Task: estimate the r2SCAN meta-GGA result for SrZn5 [P6/mmm, No. 191].
Answer: highest lattice vibrational frequency 222 cm-1, phonon band center 122 cm-1, equivalent Debye temperature for the first phonon frequency moment 234 K, largest phonon band gap 0 cm-1, ZPVE 22.7 meV/atom and c_v at 298 K 0.350 kJ/(kg K)

Q: What does r2SCAN meta-GGA give for LaWBO6 [P21, No. 4]?
A: The number of electrons in occupied 2p states per B atom is 1.1, the occupied B 2p band center relative to the valence band maximum is -5.14 eV, the number of electrons in occupied 2p states per O atom is 4.8 and the occupied O 2p band center relative to the valence band maximum is -2.22 eV.

Task: estimate the r2SCAN+rVV10 result for SnTe [R3m].
Answer: centroid of the Sn-projected phonon DOS 74 cm-1 and centroid of the Te-projected phonon DOS 84 cm-1

Q: What does r2SCAN+U give for the (010) facet of PtWO4 [P-1, No. 2] (on: cation)?
A: The adsorption energy of CO at a cation site is -0.16 eV, the adsorption energy of H2O at a cation site is -0.87 eV and the cation-site adsorption energy of CO relative to that of H2O is 0.71 eV.